Calculated properties

MgTa2B6 (space group P6/mmm); r²SCAN; imaginary part of the dielectric constant due to interband transitions at 0.5 eV: 44; imaginary part of the dielectric constant due to interband transitions at 0.75 eV: 32; imaginary part of the dielectric constant due to interband transitions at 1 eV: 26; imaginary part of the dielectric constant due to interband transitions at 1.25 eV: 27; imaginary part of the dielectric constant due to interband transitions at 1.5 eV: 26; imaginary part of the dielectric constant due to interband transitions at 2 eV: 23
Hf2NiZn3 (space group No. 25); r²SCAN; N(EF) with SOC: 0.74 per eV per atom; cohesive energy with SOC: 3.81 eV/atom
Ag2RuO2F4 (space group C2/m); HSE; ion-clamped dielectric constant: 4.54; index of refraction: 2.13; birefringence magnitude: 0.932; reflectivity below the band gap: 0.130; αe: 15.8 Å³ per formula unit
InMnGaF6 (space group No. 149), +3% biaxial strain in the (0001) plane; PBEsol0; lowest q = 0 optical phonon frequency ν_opt (minus sign if imaginary): 49.48 1/cm